Q: What does r2SCAN+rVV10 give for α-RbN₃?
A: The net moment m per formula unit is 0.00 Bohr magnetons.

Q: What does r2SCAN+rVV10 give for PuSeI (Pmmn)?
A: The net moment m per formula unit is 0.00 Bohr magnetons.

Task: estimate the r2SCAN meta-GGA result for GaPt₅Mn (P4/mmm).
Answer: net moment m per formula unit 4.30 Bohr magnetons

Q: What does r2SCAN meta-GGA give for Ag₄SO₄ (I4̄2m)?
A: The net moment m per formula unit is 0.00 Bohr magnetons.